DFT results

When TbTaRu2 in Fm-3m, #225 (temperature: 300, doping: 20) is calculated with a constant relaxation time in r²SCAN with spin-orbit coupling, the S (n-type, 10²⁰ cm⁻³, 300 K, constant τ) is -6 μV/K and the thermopower at 300 K for hole doping of 10²⁰ cm⁻³ within the constant scattering time approximation is -2 μV/K.